DFT results

* rhombohedral Ba6Pt2Se (R3): r2SCAN meta-GGA 5d-projected local density of states at the Fermi level per eV per barium atom 0.76, 5d-projected local density of states at the Fermi level per eV per platinum atom 0.063, 4p-projected local density of states at the Fermi level per eV per selenium atom 0.14